1. ordered Mg0.5Cd0.5Pt2Ga (space group Cmmm, no. 65): vdW-DF2 unit cell volume 281.4 Å³, number of atoms in the cell 16
2. B2NP (space group R3m, no. 160): PBE cell volume (hexagonal axes) 106.4 Å³, number of atoms in the cell 12
3. ordered Mg0.5Zn0.5Al2O4 (space group Amm2, no. 38): r2SCAN cell volume (28 atoms) 239.8 Å³
4. Ba2Ag3Al5 (space group Ibam, no. 72): r2SCAN cell volume 946.0 Å³, number of atoms in the cell 40
5. MnInMoO4 (space group Imma, no. 74): r²SCAN+U unit-cell volume 361.8 Å³, number of formula units Z 4
6. NbWMoSi6 (space group Fmm2, no. 42): PBEsol volume of the unit cell (Z = 4) 492.8 Å³
7. W2Mo2STe7 (space group Pm, no. 6): PBE+D3(BJ) cell volume V 282.8 Å³, number of formula units Z 1
8. K6HgTeSe3 (space group P6_3mc, no. 186): r²SCAN+rVV10 volume of the unit cell 755.3 Å³, number of atoms in the cell 22
9. ZnSe (space group P4_2/mnm, no. 136): LDA cell volume 181.0 Å³, number of atoms in the cell 8, volume per atom 22.62 Å³
10. Pd6AuH3 (space group P1, no. 1): r2SCAN unit cell volume 117.8 Å³, number of atoms in the cell 10
11. TiLi (space group P4/nmm, no. 129): WC unit cell volume 71.39 Å³, number of atoms in the cell 4, volume per atom 17.85 Å³
12. TiO2 (space group P4_2/nmc, no. 137): PET-OMAD-S (machine-learned potential) cell volume (6 atoms) 57.81 Å³, volume per atom 9.636 Å³
13. Hg2Al (space group P2_1/m, no. 11): PET-OMAD-S (machine-learned potential) unit cell volume (6 atoms) 125.8 Å³
14. Eu(OCN)2 (space group Fdd2, no. 43): r²SCAN+rVV10 volume of the conventional unit cell 773.4 Å³, number of formula units Z 8
15. TlAu3S2 (space group P-3m1, no. 164): PBEsol cell volume V 146.3 Å³, number of formula units Z 1
16. Al3Ga3As2Sb4 (space group C222, no. 21): PBEsol cell volume (Z = 2) 511.2 Å³